With DFT-r2SCAN, we obtain for PaLaSr2N4 in #10 a shortest Pa–N bond length of 2.26 angstrom, a shortest La–N bond length of 2.57 angstrom and a shortest Sr–N bond length of 2.67 angstrom. With DFT-r2SCAN, we obtain for CaMgPt2Ge2 in P-3m1 a shortest Pt–Ge bond length of 2.49 angstrom, a shortest Mg–Pt bond length of 2.84 angstrom and a shortest Ca–Ge bond length of 3.22 angstrom. With r2SCAN+rVV10, we obtain for HfThSr2P4 in #10 a shortest Hf–P bond length of 2.70 angstrom, a shortest Th–P bond length of 2.87 angstrom and a shortest Sr–P bond length of 3.00 angstrom. With DFT-r2SCAN, we obtain for Cr8Fe2NiCuS16 in #160 a shortest Ni–S bond length of 2.26 angstrom, a shortest Fe–S bond length of 2.27 angstrom, a shortest Cu–S bond length of 2.29 angstrom and a shortest Cr–S bond length of 2.37 angstrom. With DFT-r2SCAN, we obtain for Bi3InO7 in C2221 a shortest In–O bond length of 2.15 angstrom and a shortest Bi–O bond length of 2.16 angstrom. Calculations on V2Cd2CuO8 in #2 with r2SCAN+U yield a shortest V–O bond length of 1.69 angstrom, a shortest Cu–O bond length of 1.92 angstrom and a shortest Cd–O bond length of 2.19 angstrom. With DFT-r2SCAN, we obtain for V6SiAs in Pm-3 a smallest vanadium–vanadium separation d_min of 2.30 angstrom, a shortest V–Si bond length of 2.61 angstrom and a shortest V–As bond length of 2.64 angstrom. With DFT-r2SCAN, we obtain for Cu2La4N in #139 a shortest La–N bond length of 2.55 angstrom and a shortest La–Cu bond length of 2.81 angstrom. With DFT-r2SCAN, we obtain for BaCs2P2O6 in #166 a shortest P–O bond length of 1.54 angstrom, a shortest Ba–O bond length of 2.65 angstrom and a shortest Cs–O bond length of 3.21 angstrom. With DFT-r2SCAN, we obtain for La6Rh3C in P21/c a shortest La–C bond length of 2.59 angstrom and a shortest La–Rh bond length of 2.78 angstrom. With r2SCAN+rVV10, we obtain for ZrK2I4Cl2 in #12 a shortest Zr–Cl bond length of 2.44 angstrom, a shortest Zr–I bond length of 2.88 angstrom and a shortest K–Cl bond length of 3.21 angstrom. Calculations on rock salt yttrium monotelluride in #225 with r2SCAN+rVV10 yield a shortest Y–Te bond length of 3.07 angstrom.